monoclinic Au7Cu11Si2(100) surface in C2/m, slab: large | BEEF-vdW, on RPBE's structures | energy of adsorption Ead of hydrogen at the BEEF-vdW level 0.31 eV | energy of adsorption Ead of oxygen at the BEEF-vdW level 1.92 eV | E_ads(H) − E_ads(O) (BEEF-vdW) -1.61 eV